formula, symmetry, method, C24 [GPa], C25 [GPa], C26 [GPa], C34 [GPa], C35 [GPa], C36 [GPa]
CuScW2O8, P-1, r2SCAN, 18.8, -16.4, -11.3, 17.2, -34.2, -20.0